Simulation summary

r²SCAN+U+rVV10 predicts that Cs2WBr6 (space group Fm-3m) has a total spin moment of 0.00 μB per formula unit.

r²SCAN+rVV10 predicts that CdSb2Te4 (space group R-3m) has a magnetic moment of 0.00 μB/formula unit.

r2SCAN predicts that Mg2ZnS3 (space group Cc) has a total magnetic moment of 0.00 μB per formula unit.

r²SCAN+U gives Ga4V2O9 (space group C2/c) (remark: the magnetic order is undecided) a magnetic moment of 4.00 μB/formula unit.

r²SCAN+rVV10 gives kesterite Cu2ZnSiTe4 a total magnetic moment of 0.00 μB/formula unit.

r2SCAN gives Co2Cu5 (space group C2/m) (remark: another spin order may be lower) a magnetic moment of 3.50 μB/formula unit.

r²SCAN+U gives Cu3Co3Te2O12 (space group R-3) (remark: the magnetic order is undecided) a total magnetic moment of 6.0 μB/formula unit.

PBEsol gives PtCoSi (space group Pm) (remark: another spin order may be lower) a magnetic moment per formula unit of 0.7 μB.

optB86b-vdW predicts that Mn3N (space group P6_322) has a magnetic moment per formula unit of 0.00 μB.

r2SCAN gives K2LaNpO6 (space group Fm-3m) a magnetic moment of 0.00 μB per formula unit.

r2SCAN predicts that Sc3C4 (space group C2/m) has a net magnetic moment per formula unit of 0.00 μB.

r2SCAN gives CaLaAl2Si2 (space group P-6m2) a net moment of 0.00 μB per formula unit.